DFT results

tetragonal AcIrOSb (space group P4/nmm)
functional: r2SCAN meta-GGA
wavelength (dip in reflectance): 460 nm
reflectance (dip in reflectance): 26 %

orthorhombic B₂CaRh₂ (space group Fddd)
functional: r2SCAN meta-GGA
wavelength (dip in reflectance): 720 nm
reflectance (dip in reflectance): 44 %

tetragonal Co₂MgV (space group P4/mmm)
functional: r2SCAN meta-GGA
wavelength (dip in reflectance): 510 nm
reflectance (dip in reflectance): 53 %

BaMnAgP (space group P4/nmm)
functional: r2SCAN meta-GGA
wavelength (dip in reflectance): 550 nm
reflectance (dip in reflectance): 31 %

tetragonal AgAu₄Ca₃ (space group P4/mmm)
functional: r2SCAN meta-GGA
wavelength (dip in reflectance): 700 nm
reflectance (dip in reflectance): 55 %

cubic AgCu₂In (space group Fm-3m)
functional: r2SCAN meta-GGA
wavelength (dip in reflectance): 540 nm
reflectance (dip in reflectance): 20 %

orthorhombic Cu₂La₂Pd₃ (space group Cmcm)
functional: r2SCAN meta-GGA
wavelength (dip in reflectance): 480 nm
reflectance (dip in reflectance): 45 %

orthorhombic Au₂CaSb (space group Pmmm)
functional: r2SCAN meta-GGA
wavelength (dip in reflectance): 600 nm
reflectance (dip in reflectance): 42 %